{"compound": "Cs5PuO6", "space_group": "C2/m", "method": "DFT-r2SCAN", "effective density of valence states at 300 K [per cm³]": 1.6e+20, "distance to the next valence band of its spin [eV]": 0.00, "distance to the valence top of the other spin [eV]": 0.04}
{"compound": "La2RuAuN", "space_group": "P4/mmm", "method": "DFT-r2SCAN", "electrons per atom (filled shells, La 5d)": 2.0, "band centre from the Fermi level (filled shells, La 5d) [eV]": -2.71, "electrons per atom (filled shells, La 4f)": 0.2, "band centre from the Fermi level (filled shells, La 4f) [eV]": -2.39, "electrons per atom (filled shells, Ru 4d)": 6.9, "band centre from the Fermi level (filled shells, Ru 4d) [eV]": -2.40}